Compound	Space group	Method	Calculated minimum direct energy gap less the fundamental gap with the dielectric-dependent range-separated hybrid DD-RSH-CAM [eV]
CuSi$_{2}$P$_{3}$	Cc	DD-RSH-CAM with spin-orbit coupling	0.00
barium chloride	P6$_{3}$/mmc	DD-RSH-CAM with spin-orbit coupling	0.08
Rb$_{3}$Ca$_{2}$VMo$_{2}$O$_{12}$	Cc	DD-RSH-CAM with spin-orbit coupling	0.01
Be$_{2}$PdO$_{3}$	P4$_{2}$/mmc	DD-RSH-CAM with spin-orbit coupling	0.35